Formula & Symmetry & Theory & Remark & E − E(P63/mmc) [meV/atom] \\
\hline
NbN & Fm-3m & revTPSS & doubtful: it includes the strain energy of another functional's geometry & 157.8 \\